Simulation summary

At the GGA-PBEsol level, zircon-type ZrSiO4 shows a volume of the conventional unit cell of 262.2 Å³, a number of atoms in the cell of 24 and a volume per atom of 10.92 Å³.
According to GGA-PBE, trigonal TiVWN3 (P3m1) has a cell volume of 57.28 Å³ and a number of formula units Z of 1.